First-principles data

Within HSE06+D3, C<sub>6</sub>H<sub>12</sub>Se<sub>2</sub> (P-1) is found to have a unit cell volume of 431.2 Å³, a number of formula units Z of 2 and a volume per atom of 10.78 Å³.

Ni2CoSbO6 (P1) was studied in r2SCAN+U, where its unit cell volume (10 atoms) equals 103.8 Å³ and its volume per atom equals 10.38 Å³.